CaPdSn (P-62m) | r2SCAN | plasma frequency: 4.01 eV | rms Fermi velocity: 5.83 ×10⁵ m/s | resistivity times mean free path: 19.8 ×10⁻¹⁶ Ω m² | lowest plasma frequency: 3.66 eV | highest plasma frequency: 4.17 eV | resistivity times mean free path along best axis: 18.9 ×10⁻¹⁶ Ω m²